Al₃Ga₂PN₄ (R3m) was studied in DFT (r2SCAN), where its cell volume V (hexagonal axes, Z = 3) equals 373.5 Å³.
Within DFT (r2SCAN), AgPdTi₆ (Pm3̄) is found to have a unit cell volume (8 atoms) of 131.3 Å³.
Within DFT (r2SCAN), Hf2Mn4Zn3C3 (C2/m) is found to have a unit cell volume of 300.0 Å³ and a number of atoms in the cell of 24.
LiAsSe₂ (P4/mmm) was studied in PET-OMAD-S (machine-learned potential), where its volume of the conventional unit cell (4 atoms) equals 76.90 Å³.